Simulation summary

Formula  Space group  Functional  Result
SrZrRhAl  F-43m  HSE06  atomic volume 19.5 Å3/atom
AlAu4AgSc2  R-3m  r2SCAN  perceptual lightness L* 79; colour parameter a* 7; color parameter b* 17; metric chroma C*_ab 19